orthorhombic Y4InSnN (space group Cmcm, no. 63) by r2SCAN -> unit-cell volume (28 atoms) 708.4 Å³, volume per atom 25.30 Å³
monoclinic Pb3ZnSTe2Se (space group Pm, no. 6) by LDA -> unit cell volume 229.7 Å³, number of atoms in the cell 8
orthorhombic La2RhCuGe4 (space group Amm2, no. 38) by PBEsol -> volume of the unit cell 317.6 Å³, number of atoms in the cell 16
orthorhombic KNaBa2CrRu2TaO12 (space group Cmme, no. 67) by r2SCAN -> volume of the conventional unit cell 983.2 Å³, number of formula units Z 4
tetragonal Mg4Ta2Pd3Pt3 (space group P4/mmm, no. 123) by PBEsol -> unit cell volume 186.8 Å³, number of formula units Z 1
gamma-InSe (space group R3m, no. 160) by r²SCAN+D3(BJ) -> volume of the unit cell (hexagonal axes, 12 atoms) 354.7 Å³
cubic Mg3PbSe4 (space group Pm-3m, no. 221) by PET-OMat-S (machine-learned potential) -> unit cell volume 190.1 Å³, number of formula units Z 1, volume per atom 23.76 Å³
tetragonal NbHfCN (space group P4/mmm, no. 123) by r2SCAN -> unit cell volume 45.85 Å³, number of atoms in the cell 4
CaLa2HfZn4 (space group R-3m) by PBEsol -> volume of the unit cell (hexagonal axes, 24 atoms) 542.6 Å³
Na3Cr2P3S12 (space group P21/c) by r2SCAN -> volume of the conventional unit cell 1922 Å³, number of atoms in the cell 80
tetragonal PtAl4Sn (space group P4/mmm, no. 123) by r2SCAN -> conventional cell volume 118.4 Å³, number of atoms in the cell 6
cubic Rh2ZnAl (space group Fm-3m, no. 225) by HSE06 -> unit-cell volume (Z = 4) 211.0 Å³, volume per atom 13.19 Å³
tetragonal LiAgSc2Se4 (space group I-4, no. 82) by HSE06 -> unit-cell volume 434.6 Å³, number of atoms in the cell 16
orthorhombic BaCaTi2O6 (space group Amm2, no. 38) by PBEsol -> cell volume 242.8 Å³, number of atoms in the cell 20
PtNO2F6 (space group Cmmm) by rev-vdW-DF2 -> cell volume 258.2 Å³, number of atoms in the cell 20
tetragonal ZnMnO2 (space group I-42d, no. 122) by LDA -> volume of the unit cell 183.8 Å³, number of atoms in the cell 16